Calculated properties

We ran Boltzmann equation in r2SCAN on Sr2EuMgSi2O8 (P2/c, #13) (temperature: 300) and found that its mean phonon Γ/ω (r2SCAN, 300 K) is 3.8 % and its coherence fraction κC/(κP + κC) at room temperature from r2SCAN BTE calculations is 45.67 %.